Computed values

We ran LDA on the (11-20) face of NbP (niobium monophosphide) [No. 187] (8.2 Å film) and found that its density of states within about 0.2 eV of the Fermi level is 0.552 states/eV per atom.
When Cu3Au-type ScPt3 is calculated with r²SCAN, the density of states within about 0.2 eV of the Fermi level is 0.661 states/eV per atom, the mean Fermi velocity is 4.086 10⁵ m/s, the Drude plasma energy (mean over directions) is 4.935 eV and the resistivity times mean free path, ρλ (mean over directions) is 10.26 10⁻¹⁶ Ω m².
As measured, TiN (Fm-3m) at ambient pressure has a plasma energy of 7 eV. We ran GGA-PBEsol on osbornite (titanium(III) nitride) (at 1.5 GPa) and found that its density of states within about 0.2 eV of the Fermi level is 0.401 states/eV per atom, its mean Fermi velocity is 7.345 10⁵ m/s, its Drude plasma energy (mean over directions) is 7.947 eV and its resistivity times mean free path, ρλ (mean over directions) is 5.942 10⁻¹⁶ Ω m².
We ran r²SCAN on SnZn2O3 [I4/mmm] and found that its density of states within about 0.2 eV of the Fermi level is 0.110 states/eV per atom.
We ran GGA-PBEsol on PtCu [R-3m] (on the lattice of PtAu) and found that its density of states within about 0.2 eV of the Fermi level is 0.495 states/eV per atom and its mean Fermi velocity is 6.934 10⁵ m/s.
When InGaSb2N4 [No. 82] is calculated with GGA-PBEsol, the density of states within about 0.2 eV of the Fermi level is 0.371 states/eV per atom.
When white tin (elemental tin) (at 4 GPa) is calculated with GGA-PBE, the density of states within about 0.2 eV of the Fermi level is 0.458 states/eV per atom, the mean Fermi velocity is 13.06 10⁵ m/s, the Drude plasma energy (mean over directions) is 9.278 eV, the Drude plasma energy (in the basal plane) is 9.543 eV, the Drude plasma energy (along c) is 8.726 eV and the resistivity times mean free path, ρλ (mean over directions) is 8.149 10⁻¹⁶ Ω m².
We ran r²SCAN on HfF2 [No. 139] and found that its density of states within about 0.2 eV of the Fermi level is 0.515 states/eV per atom and its mean Fermi velocity is 3.803 10⁵ m/s.
We ran SCAN on B1 hafnium(IV) carbide and found that its density of states within about 0.2 eV of the Fermi level is 0.123 states/eV per atom.
We ran GGA-PBEsol on SrZn2As2 [No. 164] (on the lattice of SrZn2Sb2) (remark: doubtful) and found that its density of states within about 0.2 eV of the Fermi level is 0.036 states/eV per atom.
We ran r²SCAN on rock-salt columbium carbide [No. 225] (at 6 GPa) and found that its density of states within about 0.2 eV of the Fermi level is 0.346 states/eV per atom, its mean Fermi velocity is 8.586 10⁵ m/s, its Drude plasma energy (mean over directions) is 7.777 eV and its resistivity times mean free path, ρλ (mean over directions) is 7.068 10⁻¹⁶ Ω m².
We ran LDA on TiZr2N3 [I4/mmm] and found that its density of states within about 0.2 eV of the Fermi level is 0.358 states/eV per atom.